Simulation summary

Formula & Symmetry & Functional & Result \\
\hline
orthorhombic BiSc$_{2}$TeO$_{8}$ & Cmmm, orthorhombic & r²SCAN & energy above hull 72 meV/atom; cohesive energy 5.18 eV/atom; states at Fermi level 0.10 per eV per atom; unenhanced Sommerfeld coefficient 2.8 mJ/(mol K²); density 6.08 g/cm³; formation energy with spin-orbit coupling -2.184 eV/atom \\
monoclinic IrPdPt & C2/m, monoclinic & r²SCAN & energy above hull 93 meV/atom; cohesive energy 5.57 eV/atom; states at Fermi level 1.19 per eV per atom; unenhanced Sommerfeld coefficient 8.43 mJ/(mol K²); density 18.54 g/cm³; formation energy with spin-orbit coupling 0.057 eV/atom \\
DyRh2Zn20 & Fd-3m & r²SCAN & energy above hull 1 meV/atom; states at Fermi level 0.24 per eV per atom; unenhanced Sommerfeld coefficient 12.9 mJ/(mol K²); density 8.08 g/cm³ \\
rhombohedral Ba$_{3}$Pt$_{7}$Ag$_{2}$ & R$\bar{3}$m, rhombohedral & r²SCAN & energy above hull 0.0 meV/atom; cohesive energy 4.97 eV/atom; states at Fermi level 0.40 per eV per atom; unenhanced Sommerfeld coefficient 11.3 mJ/(mol K²); density 13.28 g/cm³; formation energy with spin-orbit coupling -0.631 eV/atom \\